First-principles data

DFT (LDA) predicts that Ag2SnTe4Zn in No. 82 (+0.75% biaxial strain in the (001) plane) has a cell volume per atom of 30.7 Å³ per atom. DFT-r2SCAN predicts that Y5Pt2O12 in C2/m has a Pt-projected spin moment magnitude from a calculation with spin-orbit coupling of 0.13 μB and a total spin moment (SOC included) of 0.74 μB per formula unit.